Crystal, Space group, Theory, Result
LuSc7O4, R3m, r2SCAN, cell volume V (hexagonal axes) 569.9 Å³; number of atoms in the cell 36
Al₂Ga₂Sr₃, C2/m, r2SCAN, cell volume V (14 atoms) 418.2 Å³